| compound | space group | theory | remark | result |
|---|---|---|---|---|
| monoclinic As1 K1 O5 Tc1 | C2/c, no. 15 | hybrid DFT (HSE06) | - | volume of the conventional unit cell (Z = 4) 425.6 Å³ |
| monoclinic Au1 Cr2 Fe1 O4 | C2/m, no. 12 | DFT (PBE) | - | unit-cell volume 187.4 Å³; number of formula units Z 2; volume per atom 11.71 Å³ |
| monoclinic Co4 Pd1 | C2/m, no. 12 | DFT (PBEsol) | - | unit cell volume (10 atoms) 113.8 Å³ |
| monoclinic Co4 Na7 O12 | C2, no. 5 | DFT (r2SCAN) | - | volume of the conventional unit cell 465.5 Å³; number of atoms in the cell 46; volume per atom 10.12 Å³ |
| tetragonal Al1 La2 O6 Sc1 | P4/mmm, no. 123 | PET-MAD-S 1.6 (machine-learned potential) | - | unit cell volume (10 atoms) 119.9 Å³ |
| NaBiS2 | R3m | DFT (r2SCAN) | - | unit cell volume (hexagonal axes) 292.7 Å³; number of atoms in the cell 12 |
| Ti3GaC | Pm-3m | DFT (r2SCAN) | - | unit cell volume 71.27 Å³; number of formula units Z 1 |
| Sc5O2 | C2/m | DFT (r2SCAN) | - | conventional cell volume 235.1 Å³; number of formula units Z 2; volume per atom 16.79 Å³ |
| tetragonal Ca1 Zn11 | I4₁/amd, no. 141 | DFT (r2SCAN) | - | unit cell volume 743.5 Å³; number of formula units Z 4; volume per atom 15.49 Å³ |
| ThCr2Si2-type BaRu2As2 | I4/mmm | r2SCAN+rVV10 | - | unit cell volume 211.3 Å³; number of atoms in the cell 10 |
| zinc blende SiGe | F4̄3m, no. 216 | GFN1-xTB (tight binding) | - | unit cell volume 185.1 Å³; number of atoms in the cell 8; volume per atom 23.14 Å³ |
| willemite (Zn₂SiO₄) | - | PET-OMATPES (a learned potential that was trained on r2SCAN), at its own relaxed structure and not DFT's | - | volume of the unit cell (hexagonal axes) 1569 Å³; number of atoms in the cell 126 |
| hexagonal Cu1 Lu1 O2 | P6₃/mmc, no. 194 | PBEsol+U+D3 | - | unit cell volume 114.1 Å³; number of formula units Z 2 |
| hexagonal Cs1 Nb1 S2 | P6̄m2, no. 187 | DFT (r2SCAN) | - | conventional cell volume 90.47 Å³; number of formula units Z 1 |
| monoclinic Al5 In3 | P2/m, no. 10 | DFT (r2SCAN) | doubtful: the cells may differ in a second way, such as a distortion that only some of them made, so their differences needn't come from the stated change | unit cell volume 159.9 Å³; number of formula units Z 1 |
| Hg3PCl3 | P-3m1 | r2SCAN+rVV10 | - | volume of the conventional unit cell 366.7 Å³; number of formula units Z 2 |